{"formula": "LiSr4GdAg6(AsO4)6", "sg": "P-1", "xc": "r²SCAN", "volume of the unit cell (42 atoms) [Å³]": 611.5}
{"formula": "Er4AgAl12", "sg": "Im-3m", "xc": "r²SCAN", "volume of the unit cell [Å³]": 637.2, "number of atoms in the cell": 34}
{"formula": "In5GaN6", "sg": "R3, rhombohedral", "xc": "SevenNet-l3i5 (machine-learned potential)", "volume of the unit cell (hexagonal axes, Z = 3) [Å³]": 550.7}
{"formula": "SrAlGaS4", "sg": "I222, orthorhombic", "xc": "r²SCAN", "volume of the unit cell (14 atoms) [Å³]": 331.8}
{"formula": "PtPdCoNi", "sg": "Imma, orthorhombic", "xc": "r²SCAN", "volume of the unit cell [Å³]": 211.4, "number of atoms in the cell": 16, "volume per atom [Å³]": 13.21}
{"formula": "Ca2In2O5", "sg": "Pnma, orthorhombic", "xc": "HSE", "volume of the unit cell (36 atoms) [Å³]": 511.9, "volume per atom [Å³]": 14.22}
{"formula": "Mg3ZnAl3Ge2", "sg": "P-62m, hexagonal", "xc": "r2SCAN+rVV10", "volume of the unit cell (9 atoms) [Å³]": 159.7, "volume per atom [Å³]": 17.74}
{"formula": "BiMnSiO5", "sg": "C2/c, monoclinic", "xc": "r²SCAN", "volume of the unit cell (Z = 4) [Å³]": 382.1}
{"formula": "AgCu2Sn", "sg": "P21/m, monoclinic", "xc": "LDA", "volume of the unit cell [Å³]": 118.3, "number of formula units Z": 2}
{"formula": "Na4HF3", "sg": "Pm-3m, cubic", "xc": "PW91", "volume of the unit cell [Å³]": 104.0, "number of atoms in the cell": 8}
{"formula": "Ca2P2Se6", "sg": "P21/c", "xc": "r²SCAN", "volume of the unit cell (20 atoms) [Å³]": 506.6}
{"formula": "MgFe2As", "sg": "Cmcm, orthorhombic", "xc": "r²SCAN", "volume of the unit cell [Å³]": 249.0, "number of formula units Z": 4}
{"formula": "Ne63Li", "sg": "Fm-3m", "xc": "r²SCAN", "volume of the unit cell [Å³]": 4961, "number of formula units Z": 4}
{"formula": "elemental antimony", "sg": "Pm-3m, cubic", "xc": "PBE+D3(BJ)", "volume of the unit cell (1 atom) [Å³]": 28.46, "volume per atom [Å³]": 28.46}
{"formula": "Ti3Se", "sg": "R-3c, rhombohedral", "xc": "LDA", "volume of the unit cell (hexagonal axes, Z = 6) [Å³]": 423.1}
{"formula": "TaC", "sg": "P63/mmc", "xc": "r²SCAN", "volume of the unit cell [Å³]": 52.31, "number of formula units Z": 2}
{"formula": "La2PtCu4Ge3", "sg": "P-4m2, tetragonal", "xc": "r²SCAN", "volume of the unit cell [Å³]": 180.8, "number of formula units Z": 1}
{"formula": "Cr2TaO6", "sg": "P21", "xc": "r2SCAN+U", "volume of the unit cell (18 atoms) [Å³]": 187.0, "volume per atom [Å³]": 10.39}
{"formula": "C18H4Cl4As4S4", "sg": "P-1", "xc": "PET-OMat-S+D3(BJ) (machine-learned potential)", "volume of the unit cell (Z = 1) [Å³]": 529.1, "volume per atom [Å³]": 15.56}
{"formula": "InGaAl2N3P", "sg": "Pm", "xc": "LDA", "volume of the unit cell (Z = 1) [Å³]": 108.7, "volume per atom [Å³]": 13.59}
{"formula": "Co2Cr2O7", "sg": "Fdd2, orthorhombic", "xc": "PBE+U", "volume of the unit cell [Å³]": 1150, "number of formula units Z": 8}
{"formula": "YRh4In3", "sg": "R-3m, rhombohedral", "xc": "r²SCAN", "volume of the unit cell (hexagonal axes, Z = 3) [Å³]": 413.5}
{"formula": "MoSTe", "sg": "R3m, rhombohedral", "xc": "PET-OMat-S+D3(BJ) (machine-learned potential)", "volume of the unit cell (hexagonal axes) [Å³]": 180.7, "number of atoms in the cell": 9}
{"formula": "Nb3C2", "sg": "R-3c, rhombohedral", "xc": "HSE", "volume of the unit cell (hexagonal axes, Z = 6) [Å³]": 383.4}
{"formula": "Ba2Ni2O5", "sg": "R-3m, rhombohedral", "xc": "HSE", "volume of the unit cell (hexagonal axes) [Å³]": 432.3, "number of atoms in the cell": 27}
{"formula": "Gd2TcGa6", "sg": "Fm-3m, cubic", "xc": "r²SCAN", "volume of the unit cell (36 atoms) [Å³]": 679.0}
{"formula": "SrSn2O3", "sg": "Cmcm, orthorhombic", "xc": "GGA-PBEsol", "volume of the unit cell (24 atoms) [Å³]": 442.9, "volume per atom [Å³]": 18.46}
{"formula": "La2ScGe2", "sg": "P4/mbm", "xc": "GGA-PBEsol", "volume of the unit cell [Å³]": 251.7, "number of formula units Z": 2, "volume per atom [Å³]": 25.17}
{"formula": "TiRuPdPt", "sg": "Pmmm, orthorhombic", "xc": "TPSS", "volume of the unit cell (4 atoms) [Å³]": 58.05}
{"formula": "KLiCrO4", "sg": "I-4", "xc": "PET-MAD-S 1.6 (machine-learned potential)", "volume of the unit cell (14 atoms) [Å³]": 241.2}
{"formula": "Sr2TiSnO6", "sg": "C2/m, monoclinic", "xc": "rigid-ion Morse (force field)", "remark": "doubtful", "volume of the unit cell (Z = 2) [Å³]": 254.7, "volume per atom [Å³]": 12.73}
{"formula": "Pb4Se3S", "sg": "Pm-3m", "xc": "PET-OMAD-S (machine-learned potential)", "volume of the unit cell (8 atoms) [Å³]": 222.3}